In3AlP3Sb (Pmm2), +1% biaxial strain in the (100) plane; HSE; longest distance from In to its first shell of neighbours: 2.793 Å; strain normal to the (100) plane: -0.625 %